{"formula": "Al2VO5", "sg": "Cmcm", "xc": "r²SCAN-L", "total magnetic moment [μB/formula unit]": 1.00}
{"formula": "monoclinic Ba₂NpNbO₆", "sg": "C2/m, No. 12", "xc": "r2SCAN", "remark": "the magnetic order is undecided", "total magnetic moment [μB/formula unit]": 4.0}
{"formula": "CaPtBi", "sg": "F-43m", "xc": "r2SCAN", "total magnetic moment [μB/formula unit]": 0.00}
{"formula": "MgSc8SiS10", "sg": "P-1", "xc": "LDA", "total magnetic moment [μB/formula unit]": 0.00}
{"formula": "orthorhombic VCr₂C₂", "sg": "Cmcm, No. 63", "xc": "r2SCAN", "total magnetic moment [μB/formula unit]": 0.00}
{"formula": "Cs3MnS4", "sg": "P-421c", "xc": "PBE", "total magnetic moment [μB/formula unit]": 0.00}
{"formula": "triclinic Rh₂SiSe₅", "sg": "P1̄, No. 2", "xc": "r²SCAN+rVV10", "total magnetic moment [μB/formula unit]": 0.00}
{"formula": "D023 MnPd₃", "sg": "I4/mmm, No. 139", "xc": "r2SCAN", "total magnetic moment [μB/formula unit]": 0.00}
{"formula": "trigonal Fe₂Al₃", "sg": "P3̄m1, No. 164", "xc": "PBEsol+SOC", "remark": "not the ground state", "total magnetic moment [μB/formula unit]": 3.55}
{"formula": "hexagonal NaAu₃Ga₂", "sg": "P6/mmm, No. 191", "xc": "PBE", "total magnetic moment [μB/formula unit]": 0.00}
{"formula": "monoclinic MoSn₂Se₆", "sg": "C2/m, No. 12", "xc": "rev-vdW-DF2", "remark": "another spin order may be lower", "total magnetic moment [μB/formula unit]": 0.53}
{"formula": "orthorhombic Rb₂CrAs₂", "sg": "Ibam, No. 72", "xc": "r²SCAN+rVV10", "total magnetic moment [μB/formula unit]": 2.0}
{"formula": "hexagonal UNi₂Al₃", "sg": "P6/mmm, No. 191", "xc": "HISS", "remark": "not the ground state", "total magnetic moment [μB/formula unit]": 2.64}
{"formula": "tetragonal FePt₃", "sg": "I4/mmm, No. 139", "xc": "PBEsol", "total magnetic moment [μB/formula unit]": 3.76}
{"formula": "monoclinic Mn₂₄Ru₅", "sg": "C2, No. 5", "xc": "r2SCAN", "total magnetic moment [μB/formula unit]": 0.00}
{"formula": "tetragonal CaC₄O₄", "sg": "I4₁/amd, No. 141", "xc": "r2SCAN", "total magnetic moment [μB/formula unit]": 0.00}
{"formula": "tetragonal ErSnO", "sg": "P4/nmm, No. 129", "xc": "TASK", "remark": "another spin order may be lower", "total magnetic moment [μB/formula unit]": 2.79}
{"formula": "monoclinic Mg₂Cd₂Te₃Se", "sg": "C2, No. 5", "xc": "r²SCAN+rVV10", "total magnetic moment [μB/formula unit]": 0.00}
{"formula": "tetragonal CrMo₂Au₁₂", "sg": "I4/m, No. 87", "xc": "r2SCAN", "remark": "another spin order may be lower", "total magnetic moment [μB/formula unit]": 8.65}
{"formula": "triclinic Fe₃AsO₆", "sg": "P1, No. 1", "xc": "r²SCAN+U", "total magnetic moment [μB/formula unit]": 3.0}
{"formula": "cubic YScFe₄", "sg": "F4̄3m, No. 216", "xc": "r2SCAN", "total magnetic moment [μB/formula unit]": 7.1}
{"formula": "hexagonal Cr₂PSb", "sg": "P6̄m2, No. 187", "xc": "PBE", "remark": "not the ground state", "total magnetic moment [μB/formula unit]": 4.59}
{"formula": "orthorhombic Mn₅Ir", "sg": "Cmmm, No. 65", "xc": "r2SCAN", "remark": "the magnetic order is undecided", "total magnetic moment [μB/formula unit]": 3.01}
{"formula": "monoclinic Ba₁₁SrLu₂₃AgO₄₈", "sg": "Pm, No. 6", "xc": "r2SCAN", "total magnetic moment [μB/formula unit]": 0.00}